Calculations on C8H18BrLiN2O4 (space group Fdd2, No. 43) with r2SCAN+rVV10 yield a volume of the conventional unit cell of 2560 Å³ and a number of formula units Z of 8. With rev-vdW-DF2, we obtain for Mo2SSeTe2 (space group P3m1, No. 156) a cell volume of 131.6 Å³ and a number of atoms in the cell of 6.